DFT results

Formula & Space group & System & Method & Result \\
\hline
Cu$_{4}$Au$_{2}$Al & Cmmm & - & r²SCAN & C44 47.7 GPa; C55 59.5 GPa; C66 56.2 GPa \\
Rb$_{2}$Na$_{3}$InO$_{4}$ & Pnnm & - & r²SCAN & hole mass along the b-axis 3.5 m_e; hole effective mass along [001] 5.4 m_e; hole effective mass along the a axis 38 m_e \\
Sr$_{2}$YScAg$_{4}$Zn$_{4}$ & C2/m & - & GGA-PBEsol & softest optical mode frequency at q = 0 (negative if unstable) 52.56 cm^-1 \\
ilmenite-type calcium stannate & - & -3% uniaxial strain along [11-20] & LDA & softest optical mode frequency at q = 0 (negative if unstable) 154.2 cm^-1 \\